Calculated properties

Formula & Symmetry & System & Method & Remark & Result \\
\hline
Au$_{5}$Pd & P2/m, #10 & - & PBEsol+DMFT & - & Sommerfeld coefficient γ 4.374 mJ/(mol K²) \\
CrLiO$_{7}$P$_{2}$ & P2$_{1}$, #4 & - & r²SCAN+U & - & S$_{vib}$(50 K) 7 J/(mol K); S$_{vib}$(100 K) 31 J/(mol K); S$_{vib}$(200 K) 94 J/(mol K); S$_{vib}$(298 K) 154 J/(mol K); S$_{vib}$(600 K) 298 J/(mol K); S$_{vib}$(1000 K) 424 J/(mol K) \\
SbTaTi & I4/mmm, #139 & shear strain of +5.4% between the [001] and [110] directions & PBEsol+DMFT & - & Sommerfeld coefficient γ 4.650 mJ/(mol K²) \\
Ga$_{3}$Pt$_{5}$Sr & Cmcm, #63 & - & r2SCAN & - & E$_{hull}$ 71 meV atom⁻¹; cohesive energy of the solid 5.05 eV/atom; density of states at the Fermi level 0.34 per eV per atom; unenhanced Sommerfeld coefficient γ 7.20 mJ/(mol K²); ρ 12.67 g/cc; ΔE$_{f}$ with SOC -0.719 eV/atom \\
ScCo2Al & Pmma & - & r2SCAN & - & E$_{hull}$ 95 meV atom⁻¹; cohesive energy of the solid 4.59 eV/atom; density of states at the Fermi level 0.65 per eV per atom; unenhanced Sommerfeld coefficient γ 6.16 mJ/(mol K²); ρ 5.27 g/cc \\
BCoNSc & P4/nmm, #129 & (100) facet, 4.9 Å thick layer & PBEsol+DMFT & - & Sommerfeld coefficient γ 11.924 mJ/(mol K²) \\
Eu4Pa3O12 & P1 & - & r2SCAN & - & E$_{hull}$ 0.0 meV atom⁻¹; cohesive energy of the solid 6.97 eV/atom; density of states at the Fermi level 0.77 per eV per atom; unenhanced Sommerfeld coefficient γ 34.4 mJ/(mol K²); ρ 8.42 g/cc; ΔE$_{f}$ with SOC -3.727 eV/atom \\
FeNbS5 & P21/m & - & r²SCAN+rVV10 & - & E$_{hull}$ 84 meV atom⁻¹; cohesive energy of the solid 4.59 eV/atom; density of states at the Fermi level 0.21 per eV per atom; unenhanced Sommerfeld coefficient γ 3.43 mJ/(mol K²); ρ 3.85 g/cc \\
Al$_{4}$NiRu$_{3}$ & Cmmm, #65 & - & PBEsol+DMFT & - & Sommerfeld coefficient γ 9.000 mJ/(mol K²) \\
C$_{2}$P$_{2}$Ti$_{3}$V & P-3m1, #164 & +1.2% strain applied along the [0001] axis & PBEsol+DMFT & - & Sommerfeld coefficient γ 10.944 mJ/(mol K²) \\
Ba$_{6}$NiPd & P-31c, #163 & - & r2SCAN & - & E$_{hull}$ 38 meV atom⁻¹; cohesive energy of the solid 2.77 eV/atom; density of states at the Fermi level 0.63 per eV per atom; unenhanced Sommerfeld coefficient γ 11.84 mJ/(mol K²); ρ 4.16 g/cc \\
Ag$_{5}$BiCa$_{6}$ & Immm, #71 & - & r2SCAN & - & E$_{hull}$ 53 meV atom⁻¹; cohesive energy of the solid 2.84 eV/atom; density of states at the Fermi level 0.47 per eV per atom; unenhanced Sommerfeld coefficient γ 13.3 mJ/(mol K²); ρ 5.27 g/cc; ΔE$_{f}$ with SOC -0.408 eV/atom \\
HoIn$_{3}$Nd$_{2}$Te$_{6}$ & C2/m, #12 & - & r²SCAN+rVV10 & 4f levels left out & E$_{hull}$ 38 meV atom⁻¹; density of states at the Fermi level 0.02 per eV per atom; unenhanced Sommerfeld coefficient γ 0.6 mJ/(mol K²); ρ 6.33 g/cc; ΔE$_{f}$ with SOC -1.129 eV/atom \\
half-Heusler NiSbSc & - & - & PBEsol & - & average linear thermal expansion coefficient at 300 K 9.754 10⁻⁶/K; heat-capacity-weighted average of the mode Grüneisen parameters at 300 K 1.600; heat capacity at constant pressure (300 K) 70.65 J/(mol K); standard entropy at 298.15 K 89.67 J/(mol K) \\
B$_{6}$ScTi$_{2}$ & P6/mmm, #191 & - & r2SCAN & - & E$_{hull}$ 13 meV atom⁻¹; cohesive energy of the solid 6.65 eV/atom; density of states at the Fermi level 0.20 per eV per atom; unenhanced Sommerfeld coefficient γ 4.14 mJ/(mol K²); ρ 4.22 g/cc \\
CoCr$_{6}$MnSn$_{4}$ & I4mm, #107 & - & PBEsol+DMFT & - & Sommerfeld coefficient γ 58.25 mJ/(mol K²) \\